DFT results

r2SCAN predicts that a rock-salt zirconium nitride(110) slab (Fm3̄m) (outermost layer a half-occupied layer of ZrN, subsurface ZrN) has a work function Φ of 2.40 eV. Experiment gives ZrN (Fm-3m) a work function of 3.9 eV.